Compound	Symmetry	Case	Functional	Remark	Result
monoclinic RuCo5La4	#5	double counting: fixed, bands: r2scan, kelvin: 600	r2SCAN+DMFT at 600 K with a fixed double counting	-	DMFT magnetic-ion character of the band-edge states (lesser of the two edge values, 0 if there is no gap or a broad band defines it) 0.00 %
Ni3Pd13Te2	C2/m	-	r2SCAN+DMFT at 600 K with a fixed double counting	-	DMFT magnetic-ion character of the band-edge states (lesser of the two edge values, 0 if there is no gap or a broad band defines it) 0.00 %
BaCuTiTe3	Cmcm	double counting: fixed, bands: r2scan, kelvin: 600	r2SCAN+DMFT at 600 K with a fixed double counting	-	DMFT magnetic-ion character of the band-edge states (lesser of the two edge values, 0 if there is no gap or a broad band defines it) 0.00 %
ScZrMn3Ga	P63mc	double counting: fixed, bands: r2scan, kelvin: 600	r2SCAN+DMFT at 600 K with a fixed double counting	-	DMFT magnetic-ion character of the band-edge states (lesser of the two edge values, 0 if there is no gap or a broad band defines it) 0.00 %
tetragonal Cr2ScLiSi2	#99	double counting: fixed, bands: r2scan, kelvin: 600	r2SCAN+DMFT at 600 K with a fixed double counting	-	DMFT magnetic-ion character of the band-edge states (lesser of the two edge values, 0 if there is no gap or a broad band defines it) 0.00 %
tetragonal CoPd2Ge	#139	double counting: fixed, bands: r2scan, kelvin: 600	r2SCAN+DMFT at 600 K with a fixed double counting	-	DMFT magnetic-ion character of the band-edge states (lesser of the two edge values, 0 if there is no gap or a broad band defines it) 0.00 %
tetragonal Co2CuSe2	#115	double counting: fixed, bands: pbesol, kelvin: 600	PBEsol+DMFT at 600 K with a fixed double counting	-	DMFT magnetic-ion character of the band-edge states (lesser of the two edge values, 0 if there is no gap or a broad band defines it) 0.00 %
Heusler GaNbCo2	-	-	r2SCAN+DMFT at 600 K with a fixed double counting	-	DMFT magnetic-ion character of the band-edge states (lesser of the two edge values, 0 if there is no gap or a broad band defines it) 0.00 %; DMFT average long-lived local moment per Co atom 0.51 μB
orthorhombic NiHo2Si	#38	double counting: fixed, bands: r2scan, kelvin: 600	r2SCAN+DMFT at 600 K with a fixed double counting	4f levels left out	DMFT magnetic-ion character of the band-edge states (lesser of the two edge values, 0 if there is no gap or a broad band defines it) 0.00 %
HfTi2N2	Immm	-	PBEsol+DMFT at 600 K with a fixed double counting	-	DMFT magnetic-ion character of the band-edge states (lesser of the two edge values, 0 if there is no gap or a broad band defines it) 0.00 %
rhombohedral Ga2Co4FeV	#166	-	r2SCAN+DMFT at 600 K with a fixed double counting	-	DMFT magnetic-ion character of the band-edge states (lesser of the two edge values, 0 if there is no gap or a broad band defines it) 0.00 %; DMFT average long-lived local moment per Fe atom 2.59 μB
Co3Pt	Pm-3m	j: 1.25, double counting: fixed, bands: r2scan, kelvin: 600	r2SCAN+DMFT at 600 K with J = 1.25 eV and a fixed double counting	-	DMFT magnetic-ion character of the band-edge states (lesser of the two edge values, 0 if there is no gap or a broad band defines it) 0.00 %
monoclinic MoWTa3	#12	-	PBEsol+DMFT at 600 K with a fixed double counting	-	DMFT magnetic-ion character of the band-edge states (lesser of the two edge values, 0 if there is no gap or a broad band defines it) 0.00 %
trigonal ScFe3Li2Te6	#162	double counting: fixed, bands: pbesol, kelvin: 600	PBEsol+DMFT at 600 K with a fixed double counting	-	DMFT magnetic-ion character of the band-edge states (lesser of the two edge values, 0 if there is no gap or a broad band defines it) 0.00 %; DMFT average long-lived local moment per Fe atom 2.90 μB
Pt2NiIn	P4/mmm	u: 5.0, double counting: fixed, kelvin: 600	PBEsol+DMFT at 600 K with U = 5 eV and a fixed double counting	-	DMFT magnetic-ion character of the band-edge states (lesser of the two edge values, 0 if there is no gap or a broad band defines it) 0.00 %
monoclinic RuCo5Y4	#5	double counting: fixed, bands: r2scan, kelvin: 600	r2SCAN+DMFT at 600 K with a fixed double counting	-	DMFT magnetic-ion character of the band-edge states (lesser of the two edge values, 0 if there is no gap or a broad band defines it) 0.00 %